DFT results

- Sr₂Bi₃RuO₁₂ (space group P1̄): r2SCAN unit-cell volume 508.3 Å³, number of atoms in the cell 36
- CaLa2TiO6 (space group P21/c): PBEsol unit-cell volume (Z = 2) 266.9 Å³
- VNb₂CN₂ (space group I4/mmm): GAM unit-cell volume (Z = 2) 127.8 Å³
- CaPd₄Al₆ (space group P6̄m2): r2SCAN unit-cell volume 184.5 Å³, number of formula units Z 1
- Mn₃Co₄Pb (space group I4/mmm): PBEsol unit-cell volume (16 atoms) 197.3 Å³
- LaAcCl₆ (space group Pmma): r²SCAN+rVV10 unit-cell volume 412.2 Å³, number of atoms in the cell 16
- ZrTi₂Sb (space group P4₂/mmc): r2SCAN unit-cell volume (8 atoms) 155.2 Å³, volume per atom 19.40 Å³
- Sc2GaN3 (space group P63/mmc): r2SCAN unit-cell volume 151.2 Å³, number of atoms in the cell 12